Simulation summary

| Crystal | Space group | Functional | Result |
|---|---|---|---|
| monoclinic Sb₂In₂Se₃Te₃ | Pm, No. 6 | PBE+D3(BJ) | conventional cell volume 590.2 Å³; number of atoms in the cell 20; volume per atom 29.51 Å³ |
| monoclinic PtGeSe₄ | P2/m, No. 10 | r2SCAN+D4 | conventional cell volume 134.6 Å³; number of atoms in the cell 6 |
| monoclinic Eu₅SiO₄Cl₆ | C2/c, No. 15 | r²SCAN | cell volume V 1341 Å³; number of formula units Z 4 |
| orthorhombic MnNiP₂ | Pmn2₁, No. 31 | r²SCAN | unit cell volume (Z = 2) 97.92 Å³ |
| tetragonal Mg₂GeSiSb₄ | I4̄, No. 82 | PET-OMat-S (machine-learned potential) | unit cell volume (16 atoms) 508.3 Å³ |
| GaAlAs2 | P3m1 | CHGNet 0.3.0 (machine-learned potential) | conventional cell volume 189.6 Å³; number of formula units Z 2 |
| Pr3Co3Ga | Cmcm | r²SCAN | volume of the conventional unit cell (28 atoms) 597.8 Å³; volume per atom 21.35 Å³ |
| tetragonal MgHg₃Te₄ | P4̄m2, No. 115 | HSE | volume of the unit cell 279.5 Å³; number of formula units Z 1 |
| cubic Hg₄SeS₃ | P4̄3m, No. 215 | Stillinger-Weber (force field) | conventional cell volume 206.6 Å³; number of atoms in the cell 8 |
| AuCu3-type YTl3 | Pm-3m | r²SCAN | volume of the unit cell (4 atoms) 106.2 Å³; volume per atom 26.54 Å³ |
| rhombohedral TaNb₃CP₃ | R3m, No. 160 | GGA-PBE | conventional cell volume (hexagonal axes, Z = 3) 360.9 Å³ |
| monoclinic Li₂SnV₃O₈ | Cc, No. 9 | PBE+U | volume of the unit cell (Z = 4) 609.3 Å³; volume per atom 10.88 Å³ |
| InTe | Pm-3m | PBE+D3 | unit cell volume 57.28 Å³; number of formula units Z 1 |
| 2H-WTe₂ | - | r2SCAN+rVV10 | unit cell volume (Z = 2) 154.4 Å³ |
| hexagonal Sn₃W₂O₉ | P6₃/m, No. 176 | r²SCAN | unit cell volume (Z = 2) 550.2 Å³; volume per atom 19.65 Å³ |
| wurtzite CdS | - | GGA-PBE | cell volume V (4 atoms) 104.1 Å³ |
| monoclinic Ag₂SnTe₃ | Cc, No. 9 | HSE | unit cell volume 812.4 Å³; number of atoms in the cell 24 |
| tetragonal La₂CoIn₅Ga₅ | I4̄m2, No. 119 | PET-OMat-S (machine-learned potential) | volume of the unit cell (Z = 2) 620.5 Å³ |
| monoclinic In₃BN₂Sb₂ | Pm, No. 6 | LDA | unit cell volume (Z = 1) 161.4 Å³; volume per atom 20.17 Å³ |
| cubic BaSrBiSbO₆ | F4̄3m, No. 216 | PET-MAD-S 1.6 (machine-learned potential) | cell volume (40 atoms) 618.5 Å³ |
| rhombohedral Cd₂Hf₇O₁₆ | R3̄, No. 148 | GGA-PBEsol | cell volume (hexagonal axes) 899.8 Å³; number of formula units Z 3 |
| LiScSe2 | P3m1 | HSE | unit cell volume (Z = 1) 89.63 Å³; volume per atom 22.41 Å³ |
| trigonal Pb₃Ge₂Si | P3m1, No. 156 | LDA | cell volume 172.7 Å³; number of atoms in the cell 6 |
| ZrTiCu | P4/nmm | r²SCAN | unit cell volume (Z = 2) 102.8 Å³; volume per atom 17.14 Å³ |
| monoclinic Sr₄TiSnO₈ | C2/m, No. 12 | LDA+U | unit cell volume 381.8 Å³; number of formula units Z 2 |
| BaSrO2 | P4/mmm | HSE | unit cell volume 77.07 Å³; number of formula units Z 1; volume per atom 19.27 Å³ |
| trigonal NaCuCdS₂ | P3m1, No. 156 | r²SCAN | volume of the conventional unit cell (Z = 1) 100.1 Å³ |
| cubic K2TeCl6 | Fm-3m | LDA | volume of the conventional unit cell 926.6 Å³; number of formula units Z 4 |
| trigonal CoNi₂Sn₆ | P3̄m1, No. 164 | GGA-PBE | unit-cell volume (9 atoms) 184.8 Å³ |
| hexagonal Hg₃AsSe₄Br | P6₃mc, No. 186 | HSEsol | cell volume V (Z = 2) 492.1 Å³; volume per atom 27.34 Å³ |
| cubic Hf₄C₃N | Pm3̄m, No. 221 | LDA | unit-cell volume (Z = 1) 94.24 Å³ |
| rhombohedral LaScPS | R3m, No. 160 | r²SCAN | conventional cell volume (hexagonal axes, Z = 3) 267.5 Å³ |